Computed values

r²SCAN+rVV10 shifted to the HSE06 gap predicts that C10H10Cl2HgN6O2 [P-1] has an E_onset (direct absorption, α = 1/μm) of 3.77 eV, a calculated absorption edge offset above E_g of 0.26 eV, an E_onset (direct absorption, α = 10/μm) of 4.59 eV, an α at 589 nm (direct transitions only) of 0.00 per μm and a η_max of an ideal 0.5 μm thick solar cell (direct transitions only) of 0.5 %.
r²SCAN+rVV10 shifted to the HSE06 gap predicts that C16H18 [P21/c] has an E_onset (direct absorption, α = 1/μm) of 5.10 eV, a calculated absorption edge offset above E_g of 0.01 eV, an E_onset (direct absorption, α = 10/μm) of 5.39 eV, an α at 589 nm (direct transitions only) of 0.00 per μm and a η_max of an ideal 0.5 μm thick solar cell (direct transitions only) of 0.0 %.
r²SCAN+rVV10 shifted to the HSE06 gap predicts that C5H5ClCuN2O3 [C2/c] has an E_onset (direct absorption, α = 1/μm) of 3.42 eV, a calculated absorption edge offset above E_g of 0.01 eV, an E_onset (direct absorption, α = 10/μm) of 4.67 eV, an α at 589 nm (direct transitions only) of 0.00 per μm and a η_max of an ideal 0.5 μm thick solar cell (direct transitions only) of 1.1 %.
r²SCAN+U shifted to the HSE06 gap gives CaNi(AsO4)(OH) [P212121] an E_onset (direct absorption, α = 1/μm) of 5.00 eV, a calculated absorption edge offset above E_g of 0.73 eV, an E_onset (direct absorption, α = 10/μm) of 6.05 eV, an α at 589 nm (direct transitions only) of 0.00 per μm and a η_max of an ideal 0.5 μm thick solar cell (direct transitions only) of 0.0 %.
r²SCAN shifted to the HSE06 gap gives Tb2GeB2O8 [Pbcn] (remark: 4f levels left out) an E_onset (direct absorption, α = 1/μm) of 7.05 eV, a calculated absorption edge offset above E_g of 0.32 eV, an E_onset (direct absorption, α = 10/μm) of 7.63 eV, an α at 589 nm (direct transitions only) of 0.00 per μm and a η_max of an ideal 0.5 μm thick solar cell (direct transitions only) of 0.0 %.
r²SCAN shifted to the HSE06 gap predicts that NaScAs2O7 [C2] has an E_onset (direct absorption, α = 1/μm) of 5.96 eV, a calculated absorption edge offset above E_g of 0.10 eV, an E_onset (direct absorption, α = 10/μm) of 6.64 eV, an α at 589 nm (direct transitions only) of 0.00 per μm and a η_max of an ideal 0.5 μm thick solar cell (direct transitions only) of 0.0 %.
r²SCAN shifted to the HSE06 gap predicts that Ba3SrGe2O8 [P-3m1] has an E_onset (direct absorption, α = 1/μm) of 5.95 eV, a calculated absorption edge offset above E_g of 0.13 eV, an E_onset (direct absorption, α = 10/μm) of 6.59 eV, an α at 589 nm (direct transitions only) of 0.00 per μm and a η_max of an ideal 0.5 μm thick solar cell (direct transitions only) of 0.0 %.
r²SCAN+rVV10 shifted to the HSE06 gap predicts that LiZnCl3 [Cmc21] has an E_onset (direct absorption, α = 1/μm) of 5.95 eV, a calculated absorption edge offset above E_g of 0.07 eV, an E_onset (direct absorption, α = 10/μm) of 6.60 eV, an α at 589 nm (direct transitions only) of 0.00 per μm and a η_max of an ideal 0.5 μm thick solar cell (direct transitions only) of 0.0 %.
r²SCAN+rVV10 shifted to the HSE06 gap gives C8H13NO6 [P21] an E_onset (direct absorption, α = 1/μm) of 4.42 eV, a calculated absorption edge offset above E_g of 0.08 eV, an E_onset (direct absorption, α = 10/μm) of 6.23 eV, an α at 589 nm (direct transitions only) of 0.00 per μm and a η_max of an ideal 0.5 μm thick solar cell (direct transitions only) of 0.0 %.
r²SCAN shifted to the HSE06 gap predicts that K2Zn2Si8O19 [C2] has an E_onset (direct absorption, α = 1/μm) of 6.45 eV, a calculated absorption edge offset above E_g of 0.24 eV, an E_onset (direct absorption, α = 10/μm) of 8.35 eV, an α at 589 nm (direct transitions only) of 0.00 per μm and a η_max of an ideal 0.5 μm thick solar cell (direct transitions only) of 0.0 %.
r²SCAN+rVV10 shifted to the HSE06 gap gives KLiTcBr6 [P-31c] an E_onset (direct absorption, α = 1/μm) of 2.92 eV, a calculated absorption edge offset above E_g of 0.05 eV, an E_onset (direct absorption, α = 10/μm) of 3.06 eV, an α at 589 nm (direct transitions only) of 0.00 per μm and a η_max of an ideal 0.5 μm thick solar cell (direct transitions only) of 5.5 %.
r²SCAN+rVV10 shifted to the HSE06 gap predicts that Pb3In2Br8 [C2/m] has an E_onset (direct absorption, α = 1/μm) of 2.96 eV, a calculated absorption edge offset above E_g of 0.12 eV, an E_onset (direct absorption, α = 10/μm) of 3.53 eV, an α at 589 nm (direct transitions only) of 0.00 per μm and a η_max of an ideal 0.5 μm thick solar cell (direct transitions only) of 4.8 %.
r²SCAN shifted to the HSE06 gap predicts that CsY(SeO4)2 [P-3] has an E_onset (direct absorption, α = 1/μm) of 6.78 eV, a calculated absorption edge offset above E_g of 0.50 eV, an E_onset (direct absorption, α = 10/μm) of 7.31 eV, an α at 589 nm (direct transitions only) of 0.00 per μm and a η_max of an ideal 0.5 μm thick solar cell (direct transitions only) of 0.0 %.
r²SCAN+U+rVV10 shifted to the HSE06 gap gives NaCa2TiCl8 [P2/m] an E_onset (direct absorption, α = 1/μm) of 4.36 eV, a calculated absorption edge offset above E_g of 1.47 eV, an E_onset (direct absorption, α = 10/μm) of 4.60 eV, an α at 589 nm (direct transitions only) of 0.00 per μm and a η_max of an ideal 0.5 μm thick solar cell (direct transitions only) of 0.0 %.
r²SCAN+U shifted to the HSE06 gap predicts that SrCo2O4 [Pmmn] has an E_onset (direct absorption, α = 1/μm) of 4.15 eV, a calculated absorption edge offset above E_g of 0.14 eV, an E_onset (direct absorption, α = 10/μm) of 4.38 eV, an α at 589 nm (direct transitions only) of 0.00 per μm and a η_max of an ideal 0.5 μm thick solar cell (direct transitions only) of 0.0 %.
r²SCAN+U shifted to the HSE06 gap gives LaCrMoO6 [P-31c] an E_onset (direct absorption, α = 1/μm) of 2.96 eV, a calculated absorption edge offset above E_g of 0.28 eV, an E_onset (direct absorption, α = 10/μm) of 3.04 eV, an α at 589 nm (direct transitions only) of 0.00 per μm and a η_max of an ideal 0.5 μm thick solar cell (direct transitions only) of 4.7 %.